formula & space group & theory & result \\
\hline
LiAlSi$_{3}$O$_{8}$ & C2, #5 & r²SCAN & volume of the conventional unit cell (Z = 2) 351.5 Å³ \\
C$_{15}$H$_{9}$Cl$_{2}$NO$_{3}$ & P$\bar{1}$, #2 & r²SCAN+rVV10 & volume of the unit cell (60 atoms) 634.2 Å³; volume per atom 10.57 Å³ \\
B$_{5}$N$_{2}$As$_{3}$ & Imm2, #44 & GGA-PBEsol & unit-cell volume 201.8 Å³; number of atoms in the cell 20; volume per atom 10.09 Å³ \\
CrUSe$_{4}$ & P2/m, #10 & r²SCAN+rVV10 & conventional cell volume 155.9 Å³; number of atoms in the cell 6 \\
LuTi$_{2}$AlGa$_{3}$ & Fmm2, #42 & r²SCAN+SOC & unit-cell volume (28 atoms) 483.1 Å³ \\
silver gallium ditelluride & P$\bar{4}$m2, #115 & GGA-PBEsol & unit cell volume 119.8 Å³; number of formula units Z 1; volume per atom 29.96 Å³ \\
ferrous aluminate spinel & - & r²SCAN0 & conventional cell volume 530.9 Å³; number of formula units Z 8; volume per atom 9.480 Å³ \\
Ta$_{3}$Ir & Pm$\bar{3}$n, #223 & DFT-LDA & unit cell volume (8 atoms) 130.8 Å³ \\
Pu$_{3}$Sn & P4mm, #99 & GGA-PBEsol & volume of the conventional unit cell (Z = 1) 93.98 Å³ \\
Ca$_{3}$GeSe$_{2}$S$_{2}$ & Cc, #9 & r²SCAN+rVV10 & cell volume 775.4 Å³; number of formula units Z 4; volume per atom 24.23 Å³ \\
ZrBeSi & Pnma, #62 & r²SCAN & cell volume V 172.0 Å³; number of formula units Z 4 \\
Ba$_{2}$Mn$_{3}$Sb$_{2}$O$_{2}$ & I4/mmm, #139 & r²SCAN & cell volume V (Z = 2) 394.7 Å³ \\